First-principles data

According to PBE+U, RbFe2F7 in Cmmm has a cell volume of 272.8 Å³, a number of atoms in the cell of 20 and a volume per atom of 13.64 Å³.
According to DFT (PBEsol), bcc Ta has a unit cell volume (2 atoms) of 35.45 Å³ and a volume per atom of 17.73 Å³.